r2SCAN+rVV10, without spin-orbit coupling, over all directions run on Pt3Ba4Si16P4 (P-43n) finished: average electron effective mass = 0.91 mₑ
r2SCAN+rVV10 run on C12H17NS2 (P21) finished: average electron effective mass = 4.00 mₑ
v2-sregTM run on GaFeKH6 (C2) finished: average electron effective mass = 1.31 mₑ
r2SCAN+rVV10 run on MgCu2SiTe3S (Cm) finished: average electron effective mass = 0.40 mₑ
r2SCAN+U run on Mn2Ac3NaO9 (P-3m1) finished: average electron effective mass = 1.20 mₑ
r2SCAN+U run on CoTlF5 (C2/c) finished: average electron effective mass = 0.58 mₑ
DFT-HSE06 run on InTl3Ba4P4 (Cm) (remark: doubtful) finished: average electron effective mass = 0.87 mₑ
DFT-r2SCAN run on CrY6Si2S14 (P1) finished: average electron effective mass = 3.50 mₑ
r2SCAN+rVV10 run on BaBi2O4 (R-3m) finished: average electron effective mass = 0.66 mₑ
DFT-r2SCAN run on TaNiGa (F-43m) finished: average electron effective mass = 0.36 mₑ
DFT (LDA) run on KCsTeSe (P3m1), ε = +2.4% along [11-20], all other strain components zero finished: average electron effective mass = 0.24 mₑ
TASK run on Zn4STe3 (P-43m) finished: average electron effective mass = 0.28 mₑ